Computed values

We ran r2SCAN with spin–orbit coupling on Ni4Rh3Cu (space group I4/mmm, #139) and found that its spin contribution to the magnetization is 0.76 T.